Simulation summary

According to r2SCAN+rVV10, amorphous Si69Y31 oxynitride with 20% N (remark: a learned potential made the glass) has a gravimetric density of 3.492 g/cc, a modulus of elasticity of 111.468 GPa, an average cation coordination of 4.722, an average bond length of 1.934 Å and a formation energy of -2.841 eV per atom.

According to r²SCAN, Li2LaCu4 (I4/mmm) has a volumetric mass density of 6.04 g/cc, a signed distance to the hull of all other phases (positive above) of 40 meV/atom, an energy of cohesion of 3.31 eV per atom and a total density of states (TDOS) at EF of 0.58 per eV per atom.